Formula  Symmetry  Functional  Result
Ti2Zn3Si  Pmm2  r²SCAN  magnetic moment 0.00 μB/formula unit
Zn4Mg2La  I4/mmm, #139  r²SCAN  net magnetic moment per formula unit 0.00 μB